DFT results

Within r²SCAN, Ag₆BaIn₄ (P6̄, hexagonal) is found to have an absorption cross section per unit volume of a small sphere in water from 400 to 700 nm of 21 μm²/μm³ and an absorption cross section per unit volume of a small sphere in water from 700 to 1350 nm of 3.3 μm²/μm³.